Calculated properties

orthorhombic Pt2Cu3Ga [Pmm2, #25] | r²SCAN | CIELAB lightness L* 82 | CIE 1976 a* coordinate -2 | CIELAB b* 6 | C*_ab 6
monoclinic CaZnGa [C2/m, #12] | r²SCAN | CIELAB lightness L* 82 | CIE 1976 a* coordinate -3 | CIELAB b* 3 | C*_ab 4
AgCu2SiS4 [I-42m] | r²SCAN | CIELAB lightness L* 43 | CIE 1976 a* coordinate -3 | CIELAB b* -10 | C*_ab 11
orthorhombic Ta2Nb3Mo [Cmmm, #65] | r²SCAN | CIELAB lightness L* 79 | CIE 1976 a* coordinate 1 | CIELAB b* 0.00 | C*_ab 1
tetragonal Pd2Ag2Al [I4/mmm, #139] | r²SCAN | CIELAB lightness L* 86 | CIE 1976 a* coordinate -4 | CIELAB b* 14 | C*_ab 14
tetragonal Ni9PdAl2 [P4/mmm, #123] | r²SCAN | CIELAB lightness L* 85 | CIE 1976 a* coordinate -1 | CIELAB b* 3 | C*_ab 3
hexagonal Hf3Ru3SiP2 [P-62m, #189] | r²SCAN | CIELAB lightness L* 78 | CIE 1976 a* coordinate -3 | CIELAB b* 3 | C*_ab 4
hexagonal Ti3V2Si3 [P63/mcm, #193] | r²SCAN | CIELAB lightness L* 78 | CIE 1976 a* coordinate 3 | CIELAB b* 3 | C*_ab 4